DFT results

crystal & symmetry & system & theory & result \\
\hline
Ca1 Mg1 O6 Si2 & C2/c, No. 15 & F substituting for O (F_O), 8f (0.13, 0.1, 0.69), growth conditions giving the lowest defect formation energy & r2SCAN with HSE06 band edges & defect formation enthalpy with the Fermi energy at midgap 0.28 eV \\
Al1 C3 N1 Si3 & R3m, No. 160 & - & r2SCAN+rVV10 & shear modulus G 177 GPa; modulus of elasticity 420 GPa \\
Cu12Mo3O16(SO4)5 & Pm & - & HSE06 hybrid DFT & maximum absolute local magnetic moment on Cu (atomic-sphere integration) 0.78 Bohr magnetons; maximum absolute local magnetic moment on O (atomic-sphere integration) 0.14 Bohr magnetons \\
silver bismuth chromium oxide AgBiCr2O8 & I-4, No. 82 & - & r2SCAN meta-GGA & maximum electronic contribution to the Pockels coefficient 2.29 pm/V \\
Cu1 Eu1 S2 Se1 Y1 & Cmcm, No. 63 & - & r2SCAN meta-GGA & electron DOS effective mass 0.93 m_0; CB effective density of states at 300 K 2.2e+19 cm^-3; energy separation to the next conduction band of the same spin 0.28 eV; separation between E_c↑ and E_c↓ 0.05 eV; density of states effective mass of holes 23 m_0; effective DOS N_v (T = 300 K) 2.8e+21 cm^-3 \\
Hf3SnO8 & Immm & - & optB88-vdW & mean atomic volume 12.6 Å^3/atom \\
copper manganese vanadium sulfide CuMnVS4 & Imma, No. 74 & at T = 300 K & r2SCAN meta-GGA & median mean free path Λ of thermal energy carriers 120 nm; median v_g of heat-carrying phonons 3.0 km/s; κ-weighted median phonon relaxation time 30 ps \\
intermetallic Ru3Rh & P63/mmc, No. 194 & - & r2SCAN meta-GGA & wavelength of the dip in reflectivity 700 nm; dip reflectance 68 % \\
Na3ZnF6 & C2/m & - & r2SCAN meta-GGA & compression modulus 52 GPa \\
elpasolite Cs2NaScF6 & - & F vacancy defect (Vac_F) & r2SCAN with HSE06 band edges & FWHM at 300 K of the luminescence from hole capture by a centre of charge 0 0.70 eV \\
potassium palladium selenide K2PdSe2 & Immm, No. 71 & - & r2SCAN+rVV10 & shear modulus G 17.6 GPa; modulus of elasticity 45.1 GPa; Poisson ratio (ν) 0.28; theoretical density 4.30 g/cc; B 33.1 GPa; universal anisotropy index (5G_V/G_R + K_V/K_R − 6) 1.3 \\
Ga3AlPAs3 & P3m1 & +2% biaxial strain in the (10-10) plane, other dimensions held & SCAN+rVV10 & electron effective mass 0.06 m_0 \\